* O-Zr glass (33.3 at.% Zr, balance O), Sn_Zr: DFT-HSE06 (remark: this method failed its lab check; a learned potential made the glass; the carrier often lies away from the defect) standard deviation over sites of the transition level above valence band (+1/0) 0.17 eV
* amorphous TiO2, Zr on Ti's site: DFT-HSE06 (remark: this method failed its lab check; a learned potential made the glass) standard deviation over sites of the transition level above valence band (+1/0) 0.17 eV
* O-Hf-Si-N glass (18.2 at.% Hf, 18.2 at.% Si and 18.2 at.% N, balance O), Ga_Si: DFT-HSE06 (remark: this method failed its lab check in oxides; a learned potential made the glass) standard deviation over sites of the transition level above valence band (-1/-3) 0.21 eV
* O-Hf glass (33.3 at.% Hf, balance O), Cl_O: DFT-HSE06 (remark: this method failed its lab check; a learned potential made the glass; the carrier often lies away from the defect) standard deviation over sites of the transition level above valence band (+1/0) 0.51 eV, standard deviation over sites of the transition level above valence band (0/-1) 0.52 eV, standard deviation over sites of the transition level above valence band (+1/-1) 0.50 eV
* O-Al-Hf glass (25 at.% Al and 12.5 at.% Hf, balance O), In_Al: DFT-HSE06 (remark: this method failed its lab check; a learned potential made the glass; the carrier often lies away from the defect) standard deviation over sites of the transition level above valence band (+1/0) 0.18 eV
* O-Sn glass (33.3 at.% Sn, balance O), W_Sn: DFT-HSE06 (remark: this method failed its lab check; a learned potential made the glass; often metastable) standard deviation over sites of the transition level above valence band (+2/+1) 0.32 eV